At the PBE level, NiMn2SnO6 (R3) shows a unit-cell volume (hexagonal axes, Z = 3) of 324.4 Å³.
At the r2SCAN+D3 level, Cl (Cmce) shows a unit cell volume (8 atoms) of 210.9 Å³.
According to PET-MAD-S 1.6+D3(BJ) (machine-learned potential), GePbN2O (Cm) has a cell volume V of 167.1 Å³ and a number of formula units Z of 2.
At the HSE06 level, Ba2ZnO3 (Immm) shows a unit cell volume of 210.5 Å³, a number of formula units Z of 2 and a volume per atom of 17.54 Å³.
According to r2SCAN, MgAs2 (Pna2_1) has a volume of the unit cell (12 atoms) of 322.8 Å³.
According to r2SCAN, AuAsTeO6 (P-31c) has a cell volume V (Z = 2) of 235.6 Å³.
According to r2SCAN, Nb2OsNiSn2 (I-42d) has a unit cell volume (Z = 4) of 454.8 Å³.
According to r2SCAN, PaMnSi2 (Cmcm) has a unit cell volume of 272.2 Å³ and a number of atoms in the cell of 16.
At the r2SCAN level, PbHgO3 (R-3) shows a cell volume V (hexagonal axes) of 435.3 Å³ and a number of formula units Z of 6.
At the HSE06+D3 level, ZnInIO6 (P321) shows a unit cell volume (27 atoms) of 313.5 Å³.
At the r2SCAN+rVV10 level, Cr5O12 (Fmm2) shows a conventional cell volume (68 atoms) of 815.3 Å³.
At the r2SCAN level, β-Cr2N shows a unit cell volume of 86.11 Å³ and a number of formula units Z of 3.
At the r2SCAN level, BeB12H12 (I4/mcm) shows a cell volume of 1199 Å³, a number of formula units Z of 4 and a volume per atom of 11.99 Å³.
At the PET-OMat-S (machine-learned potential) level, WNbCo3Al3 (P4mm) shows a cell volume V (8 atoms) of 110.5 Å³ and a volume per atom of 13.81 Å³.
According to PET-MAD-S 1.6 (machine-learned potential), GaAl3P2As2 (Pmm2) has a volume of the unit cell of 173.2 Å³ and a number of formula units Z of 1.
According to r2SCAN, LiY (Cmcm) has a cell volume of 1966 Å³ and a number of atoms in the cell of 72.
According to r2SCAN+U, CsCuO2 (R-3) has a unit-cell volume (hexagonal axes, Z = 18) of 1457 Å³.
According to GFN1-xTB (tight binding), α-Bi2Se3 has a conventional cell volume (hexagonal axes, Z = 3) of 385.3 Å³.
At the PET-OMat-S (machine-learned potential) level, ScIn3S6 (P21/m) shows a volume of the conventional unit cell (Z = 2) of 430.5 Å³.
At the HSE06 level, MgIn2Se4 (I-4) shows a conventional cell volume (Z = 2) of 406.3 Å³.
According to GAM, AgHg2InSe4 (Ama2) has a volume of the unit cell of 1020 Å³ and a number of atoms in the cell of 32.
According to WC, LaHf2Al4 (I4/mmm) has a cell volume of 289.4 Å³ and a number of formula units Z of 2.
At the LDA level, Cr3N (P6_322) shows a unit cell volume (8 atoms) of 77.72 Å³.
According to MACE-MPA-0 (machine-learned potential), Zn5NiSe8 (F-43m) has a unit-cell volume (Z = 4) of 1214 Å³ and a volume per atom of 21.68 Å³.
At the PBEsol level, YAlN2 (C2/m) shows a unit cell volume of 220.1 Å³, a number of atoms in the cell of 16 and a volume per atom of 13.75 Å³.
According to EAM (force field), FeCoPdNi (Pmmm) has a cell volume of 49.25 Å³, a number of atoms in the cell of 4 and a volume per atom of 12.31 Å³.
According to PBE+D3(BJ), CuAu-type InGaAs2 has a unit cell volume of 102.7 Å³ and a number of formula units Z of 1.
According to r2SCAN, Ti4FeCo3 (P4/mmm) (remark: doubtful) has a unit cell volume of 106.5 Å³ and a number of atoms in the cell of 8.
According to r2SCAN, CaRu2Ga3 (Cmcm) has a unit-cell volume (Z = 4) of 433.0 Å³.
At the r2SCAN+rVV10 level, HfRuIrAl (F-43m) shows a unit-cell volume (Z = 4) of 242.1 Å³.
According to PET-OMat-S (machine-learned potential), SiSn (P-3m1) has a volume of the unit cell of 110.2 Å³ and a number of formula units Z of 2.
At the PBEsol level, Ba2CuO3 (Immm) shows a cell volume of 200.8 Å³ and a number of atoms in the cell of 12.